Simulation summary

DFT-HSE06 predicts that BeLiP (space group F-43m) has a total magnetic moment per formula unit of 0.00 μB.